Computed values

FLuO3Se (P2_1/m), conduction-band electrons; r²SCAN with spin–orbit coupling; Seebeck coefficient at 600 K and a carrier concentration of 1e+18 cm⁻³: -663 uV/K; Seebeck coefficient at 600 K and a carrier concentration of 1e+19 cm⁻³: -465 uV/K; Seebeck coefficient at 600 K and a carrier concentration of 1e+20 cm⁻³: -270 uV/K; Seebeck coefficient at 600 K and a carrier concentration of 1e+21 cm⁻³: -104 uV/K
B4Cr3O12Sr (R32); r²SCAN+U; stiffness coefficient c11: 363 GPa; stiffness coefficient c12: 157 GPa; stiffness coefficient c13: 112 GPa; stiffness coefficient c33: 195 GPa; stiffness coefficient c44: 67.6 GPa; stiffness coefficient c14: 34.4 GPa
Cl6K2LiPu (P2_1/c); r²SCAN+rVV10; density-of-states mass of conduction electrons: 20 m₀; N_c at 300 K: 2.2e+21 cm⁻³; energy of the next same-spin conduction band above the lowest conduction band: 0.00 eV; spin splitting between the conduction band edges: 1.64 eV; m*_DOS,h: 27 m₀; effective density of states in the valence band at 300 K: 3.5e+21 cm⁻³
NiO3Pr perovskite (Pnma); r²SCAN+U; ratio of absorption cross-section to particle volume for a small sphere suspended in water at wavelengths of 400 to 700 nm: 17 μm²/μm³; ratio of absorption cross-section to particle volume for a small sphere suspended in water at wavelengths of 700 to 1350 nm: 17 μm²/μm³
C13H16BF2NO3 (P1); r²SCAN+rVV10; distance between the nearest carbon and hydrogen atoms: 1.08 angstrom; distance between the nearest carbon and oxygen atoms: 1.21 angstrom; distance between the nearest carbon and nitrogen atoms: 1.34 angstrom; distance between the nearest boron and fluorine atoms: 1.38 angstrom
CuHf3V8O24 (P-1); hybrid DFT (HSE06); cell volume per atom: 13.1 Å³ per atom
As_Si substitutional defect at the interface between Ag(111) and Si(111), 1.95×10¹⁴ per cm²; DFT (r2SCAN) (remark: an idealized interface; this method failed its lab check); dopant-induced shift of the electron Schottky barrier: -0.12 eV
CrCuF7Na2(001) surface (Pnma), terminated by 2 F, with NaCr beneath, from the bulk band edges; r²SCAN+U; VBM depth below vacuum: 5.63 eV